Calculations on EuCu(CO3)2 (space group C2/c) with r2SCAN+U yield a ρλ along the worst axis of 264 ×10⁻¹⁶ Ω m² and a charge-current spin polarization P<sub>j</sub> of 100 %.

Calculations on Ta<sub>4</sub>FeS<sub>8</sub> (space group P6<sub>3</sub>/mmc, No. 194) with r2SCAN yield a ρλ along the worst axis of 64.4 ×10⁻¹⁶ Ω m² and a charge-current spin polarization P<sub>j</sub> of 16 %.

With r2SCAN, we obtain for Mo<sub>3</sub>V<sub>4</sub>Nb (space group Pmmm, No. 47) a ρλ along the worst axis of 7.70 ×10⁻¹⁶ Ω m².

With r2SCAN, we obtain for NbTi<sub>4</sub>N (space group C2/c, No. 15) a ρλ along the worst axis of 26.4 ×10⁻¹⁶ Ω m².